DFT results

Within DFT-r2SCAN, Pd2Cu3Ag2 (C2/m) is found to have an energy above the ground-state hull of 53 meV/atom, a crystal binding energy relative to isolated atoms of 3.70 eV/atom, an electronic DOS g(E_F) of 0.28 per eV per atom, a bare Sommerfeld coefficient of 4.62 mJ/(mol K²) and a ρ of 10.39 g cm⁻³.
Within r2SCAN+rVV10, La5GaBi2 (Pbam) is found to have an energy above the ground-state hull of 7 meV/atom, a crystal binding energy relative to isolated atoms of 4.52 eV/atom, an electronic DOS g(E_F) of 0.83 per eV per atom, a bare Sommerfeld coefficient of 15.68 mJ/(mol K²), a ρ of 7.34 g cm⁻³ and a ΔE_f with SOC of -0.851 eV/atom.